Task: estimate the SevenNet-0 (machine-learned potential) result for LaAg2InO2Se2 (P4mm).
Answer: cell volume V 156.0 Å³ and number of atoms in the cell 8

Task: estimate the r²SCAN result for BST 50/50 (BaSrTi₂O₆) (R3m, no. 160).
Answer: unit-cell volume (hexagonal axes, 30 atoms) 374.2 Å³ and volume per atom 12.47 Å³

Task: estimate the r²SCAN result for As2 Mg4 Se3 Sn1 (I-4m2, no. 119).
Answer: unit cell volume 535.8 Å³ and number of atoms in the cell 20

Task: estimate the Stillinger-Weber (force field) result for Cd6 Se1 Te5 (P3m1, no. 156).
Answer: volume of the conventional unit cell (Z = 1) 394.5 Å³ and volume per atom 32.87 Å³

Q: What does GGA-PBEsol give for PtNi2Cu3 (P3m1)?
A: The cell volume V (Z = 1) is 71.09 Å³.

Q: What does GGA-PBEsol give for Cu2ZnO3 (P-3m1)?
A: The cell volume (Z = 1) is 56.13 Å³.

Q: What does GGA-PBEsol give for Ge2 Hf1 Zr1 (Pmc2₁, no. 26)?
A: The volume of the conventional unit cell is 144.5 Å³ and the number of atoms in the cell is 8.

Q: What does GGA-PBEsol give for LaAs2P (Pm)?
A: The cell volume is 90.85 Å³ and the number of atoms in the cell is 4.

Task: estimate the GGA-PBEsol result for C3 Ge3 Si5 Ta1 (Pm, no. 6).
Answer: unit-cell volume 174.3 Å³ and number of formula units Z 1

Q: What does r2SCAN+U give for MgMo2O4 (Pnma)?
A: The cell volume V is 306.3 Å³, the number of formula units Z is 4 and the volume per atom is 10.94 Å³.

Task: estimate the r2SCAN+rVV10 result for TaNbP2 (Cm).
Answer: unit cell volume 254.4 Å³ and number of atoms in the cell 16

Task: estimate the GGA-PBE result for La1 N1 O1 Zn1 (P4/nmm, no. 129).
Answer: cell volume 119.5 Å³ and number of formula units Z 2

Q: What does GGA-PBEsol give for Pb2SnTiO6 (Imm2)?
A: The unit cell volume is 260.8 Å³ and the number of formula units Z is 2.

Q: What does PET-OMat-S (machine-learned potential) give for Co10 Ir5 Rh1 (C222, no. 21)?
A: The volume of the conventional unit cell (32 atoms) is 388.9 Å³ and the volume per atom is 12.15 Å³.

Q: What does PET-OMat-S (machine-learned potential) give for Cu2 Fe3 Ni3 (Cmmm, no. 65)?
A: The volume of the unit cell is 182.4 Å³ and the number of formula units Z is 2.

Q: What does HSE give for ZnBiS2I (C2/m)?
A: The volume of the unit cell is 504.9 Å³, the number of atoms in the cell is 20 and the volume per atom is 25.24 Å³.